DFT results

Formula	Space group	Case	Functional	Remark	Result
Ag₃Au₂Y₃	P-62m, #189	-	LDA	doubtful: it includes the strain energy of another functional's geometry	E_f -0.57 eV atom⁻¹
Heusler InCu₂Sc	Fm-3m, #225	-2% biaxial strain in the (001) plane	r2SCAN	without LO-TO splitting	maximum zone-center phonon frequency (no LO-TO splitting) 247 1/cm
BeOsGe	P4/nmm, #129	-	r2SCAN	-	shear modulus G 153 GPa; E-modulus 369 GPa
Pb6SnSTe6	R3m	-	r2SCAN	-	theoretical band gap 0.75 eV